First-principles data

* diamond cubic Si, Cu–Ge complex (Cu_i–Ge_Si): HSE pairing energy (isolated defects minus complex) for (Ge_Si–Cu_i)⁺ formed from Ge_Si⁰ + Cu_i⁺ 0.00 eV, pairing energy (isolated defects minus complex) for (Ge_Si–Cu_i)⁰ formed from Ge_Si⁰ + Cu_i⁰ -0.01 eV
* diamond-cubic Ge [Fd-3m], N on Ge's site next to Sn on Ge's site: r²SCAN pairing energy (isolated defects minus complex) for (N_Ge–Sn_Ge)⁺ formed from N_Ge⁺ + Sn_Ge⁰ 0.53 eV, pairing energy (isolated defects minus complex) for (N_Ge–Sn_Ge)⁰ formed from N_Ge⁰ + Sn_Ge⁰ 0.48 eV, pairing energy (isolated defects minus complex) for (N_Ge–Sn_Ge)⁻ formed from N_Ge⁻ + Sn_Ge⁰ 0.42 eV
* A-La2O3, Sr–Al complex (Sr_La–Al_La): HSE (remark: the host may rearrange around Al_La–Sr_La(+1)) pairing energy (isolated defects minus complex) for (Al_La–Sr_La)⁺ formed from Al_La⁺ + Sr_La⁰ 0.47 eV
* cubic Y2O3, vacancy–F complex (Vac_O–F_O): r²SCAN (remark: F_O–v_O(-1) has rearranged away from the named sites) pairing energy (isolated defects minus complex) for (F_O–Vac_O)⁻ formed from F_O⁻ + Vac_O⁰ 0.05 eV
* monoclinic HfO2 [P21/c], N on O's site next to interstitial F: r²SCAN (remark: N_O–F_i(+2) can rearrange into a lower defect; the host may rearrange around N_O–F_i(+2); N_O–F_i can rearrange into a lower defect; the host may rearrange around F_i(0); F_i can rearrange into a lower defect) pairing energy (isolated defects minus complex) for (N_O–F_i)²⁺ formed from N_O²⁺ + F_i⁰ 1.84 eV
* ZnGaInO4 [P2/m, No. 10], zinc divacancy (Vac_Zn–Vac_Zn), an ordered alloy: HSE (remark: v_Zn–v_Zn(0) can rearrange into a lower defect; v_Zn–v_Zn can rearrange into a lower defect; the host may rearrange around v_Zn(+1); a lower state of v_Zn(+1) may be missing) pairing energy (isolated defects minus complex) for Fermi level at the valence band maximum -0.59 eV
* 2H-WSe2, H–Cl complex (H_i–Cl_Se): HSE pairing energy (isolated defects minus complex) for Fermi level at the valence band maximum -0.48 eV, pairing energy (isolated defects minus complex) for Fermi level in the middle of the gap -0.16 eV, pairing energy (isolated defects minus complex) for Fermi level at the conduction band minimum 0.96 eV, pairing energy (isolated defects minus complex) for neutral defects 0.82 eV
* β-Si3N4, Ge–Ge complex (Ge_Si–Ge_Si): PBE0 pairing energy (isolated defects minus complex) for (Ge_Si–Ge_Si)⁰ formed from Ge_Si⁰ + Ge_Si⁰ -0.05 eV, pairing energy (isolated defects minus complex) for (Ge_Si–Ge_Si)²⁻ formed from Ge_Si²⁻ + Ge_Si⁰ 0.11 eV
* HfSiO4 [I41/amd, No. 141], Y–Ti complex (Y_Hf–Ti_Hf): r²SCAN pairing energy (isolated defects minus complex) for (Ti_Hf–Y_Hf)⁻ formed from Ti_Hf⁰ + Y_Hf⁻ 0.01 eV, pairing energy (isolated defects minus complex) for (Ti_Hf–Y_Hf)²⁻ formed from Ti_Hf⁻ + Y_Hf⁻ -0.31 eV, pairing energy (isolated defects minus complex) for (Ti_Hf–Y_Hf)³⁻ formed from Ti_Hf²⁻ + Y_Hf⁻ -0.62 eV
* beta-Ga2O3 [C2/m], Al on Ga's site next to interstitial Li: r²SCAN pairing energy (isolated defects minus complex) for (Al_Ga–Li_i)⁺ formed from Al_Ga⁰ + Li_i⁺ 0.00 eV
* zinc-blende SiGe, vacancy–P complex (Vac_Ge–P_Ge), an ordered alloy: HSE (remark: P_Ge–v_Ge(+1) can rearrange into a lower defect; P_Ge–v_Ge can rearrange into a lower defect; v_Ge(0) can rearrange into a lower defect) pairing energy (isolated defects minus complex) for Fermi level at the valence band maximum 0.14 eV
* cubic diamond (C), C–Sn complex (C_i–Sn_C): HSE (remark: Sn_C–C_i(-1) may not be converged) pairing energy (isolated defects minus complex) for (Sn_C–C_i)⁻ formed from Sn_C⁰ + C_i⁻ 3.22 eV
* wurtzite ZnO, vacancy–Si complex (Vac_O–Si_Zn): r²SCAN pairing energy (isolated defects minus complex) for (Si_Zn–Vac_O)²⁺ formed from Si_Zn²⁺ + Vac_O⁰ -1.14 eV
* c-BN, vacancy–Si complex (Vac_B–Si_B): HSE (remark: v_B(-3) may not be converged) pairing energy (isolated defects minus complex) for (Si_B–Vac_B)²⁻ formed from Si_B⁺ + Vac_B³⁻ 2.63 eV
* bixbyite In2O3, Si–Al complex (Si_In–Al_In): HSE (remark: the host may rearrange around Al_In–Si_In(+3)) pairing energy (isolated defects minus complex) for Fermi level at the host's own trapped hole's level 0.63 eV
* CuAu-type GaInAs2, S–Be complex (S_As–Be_Ga), an ordered alloy: HSE pairing energy (isolated defects minus complex) for Fermi level at the valence band maximum 0.39 eV, pairing energy (isolated defects minus complex) for Fermi level in the middle of the gap 0.39 eV, pairing energy (isolated defects minus complex) for Fermi level at the conduction band minimum 0.39 eV, pairing energy (isolated defects minus complex) for neutral defects 1.02 eV
* 4H-SiC, substitutional vanadium on the Si site neighboring substitutional S on the C site: r²SCAN pairing energy (isolated defects minus complex) for (S_C–V_Si)³⁺ formed from S_C²⁺ + V_Si⁺ 0.04 eV, pairing energy (isolated defects minus complex) for (S_C–V_Si)²⁺ formed from S_C²⁺ + V_Si⁰ 0.93 eV, pairing energy (isolated defects minus complex) for (S_C–V_Si)⁺ formed from S_C²⁺ + V_Si⁻ 1.98 eV, pairing energy (isolated defects minus complex) for (S_C–V_Si)⁰ formed from S_C⁺ + V_Si⁻ 1.62 eV
* α-Al2O3 [R-3c, No. 167], C–C complex (C_Al–C_Al): r²SCAN (remark: C_Al–C_Al(-6) may not be converged; the host may rearrange around C_Al(-3)) pairing energy (isolated defects minus complex) for (C_Al–C_Al)⁶⁻ formed from C_Al³⁻ + C_Al³⁻ 2.78 eV
* baddeleyite (ZrO2), H–F complex (H_i–F_i): PBE0 (remark: F_i–H_i can rearrange into a lower defect; F_i can rearrange into a lower defect) pairing energy (isolated defects minus complex) for (F_i–H_i)⁰ formed from F_i⁻ + H_i⁺ 0.65 eV, pairing energy (isolated defects minus complex) for (F_i–H_i)²⁻ formed from F_i⁻ + H_i⁻ -0.07 eV
* quartz (SiO2) [P3221, No. 154], vacancy–C complex (Vac_Si–C_Si): r²SCAN (remark: C_Si–v_Si(-3) may not be converged; C_Si–v_Si can rearrange into a lower defect; v_Si(-3) may not be converged) pairing energy (isolated defects minus complex) for (C_Si–Vac_Si)³⁻ formed from C_Si⁰ + Vac_Si³⁻ 1.16 eV
* ZrHfO4 [Pc, No. 7], H–W complex (H_i–W_Hf), an ordered alloy: HSE pairing energy (isolated defects minus complex) for Fermi level at the host's own trapped hole's level -0.23 eV, pairing energy (isolated defects minus complex) for Fermi level in the middle of the gap -0.23 eV, pairing energy (isolated defects minus complex) for neutral defects 1.60 eV
* cubic GaP, Zn–N complex (Zn_Ga–N_P): HSE pairing energy (isolated defects minus complex) for (N_P–Zn_Ga)⁻ formed from N_P⁰ + Zn_Ga⁻ 0.20 eV
* 2H-WS2, Re–N complex (Re_W–N_S): r²SCAN (remark: the donor level of Re_W is probably too deep) pairing energy (isolated defects minus complex) for (N_S–Re_W)⁰ formed from N_S⁻ + Re_W⁺ 0.47 eV
* zinc-blende InP [F-43m], Se on P's site next to interstitial H: r²SCAN pairing energy (isolated defects minus complex) for (Se_P–H_i)²⁺ formed from Se_P⁺ + H_i⁺ -0.40 eV, pairing energy (isolated defects minus complex) for (Se_P–H_i)⁰ formed from Se_P⁺ + H_i⁻ 0.56 eV